| compound | symmetry | functional | net moment [μB/formula unit] |
|---|---|---|---|
| V2Bi2O7 | Cc, monoclinic | r²SCAN+U | 2.00 |